First-principles data

- antiferroelectric orthorhombic HfO3Pb: BEEF-vdW cell volume V 581.2 Å³, number of formula units Z 8
- InPbSb (P63mc): PET-MAD-S 1.6 (machine-learned potential) cell volume V (Z = 2) 191.0 Å³
- Al2AsP (P-4m2, #115): GFN1-xTB (tight binding) cell volume V (4 atoms) 85.79 Å³
- B2 LaMg (Pm-3m, #221): HSEsol cell volume V 61.14 Å³, number of formula units Z 1
- CdSeTeZn (R3m, #160): PBE+D3 cell volume V (hexagonal axes) 350.6 Å³, number of atoms in the cell 12
- Xe (Im-3m, #229): PET-OMat-S+D3(BJ) (machine-learned potential) cell volume V 127.5 Å³, number of atoms in the cell 2
- CuPt8 (I4/mmm, #139): DFT-HSE06 cell volume V (Z = 2) 266.4 Å³
- Mg4In4Sn (I4/mmm): MACE-MPA-0 (machine-learned potential) cell volume V (Z = 2) 439.1 Å³, volume per atom 24.39 Å³
- LiNaS6Ta2 (R32, #155): BLYP cell volume V (hexagonal axes) 638.1 Å³, number of formula units Z 3
- Pt2Se4Te (Pm, #6): r²SCAN+rVV10 cell volume V 941.6 Å³, number of atoms in the cell 42
- NbRu3 (I4/mmm, #139): DFT-r2SCAN cell volume V (8 atoms) 116.8 Å³, volume per atom 14.60 Å³
- O5V2 (I4/mmm, #139): MACE-MPA-0 (machine-learned potential) cell volume V 224.7 Å³, number of atoms in the cell 14, volume per atom 16.05 Å³
- Al2GaP3 (Pmn2_1, #31): DFT-r2SCAN cell volume V (Z = 2) 245.6 Å³
- YTi2Al6 (P6/mmm): DFT-PBEsol cell volume V (Z = 1) 155.6 Å³
- FeS (P4/nmm, #129): r²SCAN+D3(BJ) cell volume V 62.87 Å³, number of formula units Z 2, volume per atom 15.72 Å³
- AsBi2SbY4 (Cmmm, #65): DFT-r2SCAN cell volume V (16 atoms) 470.6 Å³